First-principles data

half-Heusler LiInSn (F-43m) by r2SCAN meta-GGA → hyperbolic window width ΔE 0.00 eV, C* value in CIELAB colour space 5, L* colour parameter 76, a* (CIE 1976 L*a*b*) 2, b* -5, α_sol (flat surface) 47 %
LuVSe4 (lutetium vanadium selenide) (I41/amd, No. 141) by DFT (PBEsol) (remark: without LO-TO splitting) → ω_max(Γ) 394 cm-1
Na2TlInBr4 (sodium thallium indium bromide) (Amm2, No. 38) by r2SCAN+rVV10 → Fröhlich coupling constant for electrons 3.05, large electron polaron binding energy 53.8 meV, binding energy of the large hole polaron 58.9 meV, ⟨ħω_LO⟩ 17 meV, ε_static (polaron model input) 17.3
AgBiS2 (R-3m) by PET-OMAD-S (machine-learned potential) (remark: without LO-TO splitting) → ω_max(Γ) 252 cm-1